compound	symmetry	system	theory	remark	result	lab value
LuHO (lutetium hydride oxide)	F-43m, No. 216	-	DFT-r2SCAN	-	crystallographic density Dx 9.38 g/cm³; energy relative to the most stable decomposition products -21 meV atom⁻¹; cohesive energy (E_coh) 5.64 eV per atom	-
Zr2OS3	C2/m, No. 12	-	DFT-r2SCAN	-	distance to the convex hull 81 meV atom⁻¹; cohesive energy (E_coh) 6.06 eV per atom; crystallographic density Dx 4.30 g/cm³	-
cubic dimagnesium germanide	-	-	PBE+D3	-	length of lattice vector a 6.324 Å	a = 6.39 Å
BiCrSe3	P21/m, No. 11	-	r²SCAN+SOC	-	magnetocrystalline anisotropy constant 0.28 MJ/m³; MAE 0.22 meV per magnetic atom; μ₀H_a 2.6 T; κ (magnetic hardness) 2.14; theoretical limit of the magnetic energy product (BH)_max 16 kJ/m³; spin contribution to the magnetization 0.28 T	-
Ta7(P2O7)8	P-1, No. 2	-	DFT-HSE06	-	computed Eg^dir 0.16 eV	-
Sm2OSeF2	P63/m, No. 176	temp. 300 K	DFT-r2SCAN	-	lattice thermal conductivity (κl) along [100] 2.1 W/m·K; lattice contribution to the b-axis thermal conductivity 2.1 W/m·K; lattice thermal conductivity along [001] 6.5 W/m·K	-
Hg2Be4SeTe5	P3m1, No. 156	-	BEEF-vdW	-	V/N 26 Å3/atom	-
InAlF6	P-31c	-	DFT-r2SCAN	without LO-TO splitting	ω_max(Γ) 719 1/cm	-
Ti2CoNiSi2	R3m, No. 160	-	DFT-PBEsol	-	bulk modulus B0 155 GPa	-
NiCo2Mn3(PO4)6	P1, No. 1	-	r²SCAN+U	-	spontaneous magnetization 0.20 T	-
Sr2HfO4	P42/ncm	at 300 K	DFT-r2SCAN	-	lattice thermal conductivity 2.3 W/m·K; kL (no isotope scattering) 2.3 W/m·K; polycrystalline lattice thermal conductivity (100 nm grain size) 2.0 W/m·K; lattice component of thermal diffusivity 1.0 mm²/s; CV per unit volume 2.29 MJ/(m³ K); heat-capacity-weighted mean anharmonic linewidth relative to frequency (%) 4.8	-
Ba2Fe3O6(O2)	I-42m, No. 121	-	DFT-HSE06	-	V/N 19 Å3/atom	-
Ba2InGa3Al4 (001) surface	P-4m2, No. 115	top layer half a plane of Ba, then Ga and, on the other side, top layer half a plane of Ba, then Al	DFT-r2SCAN	-	mean E_surf 0.99 J/m^2; mean tensile surface stress averaged over in-plane directions 1.0 N/m	-
Ag3ScIn2Te6	C2, No. 5	-	DFT-r2SCAN	-	lowest ω_opt(Γ) (< 0 if imaginary) 28.86 1/cm	-
Sn5Te7	C2/m, No. 12	-	the RPA on formation and cohesion (on r²SCAN's orbitals)	-	cohesive energy E_coh from ACFDT-RPA 2.87 eV per atom	-
ScMn2B2	I4/mmm, No. 139	-	DFT-r2SCAN	-	V/N 11 Å3/atom	-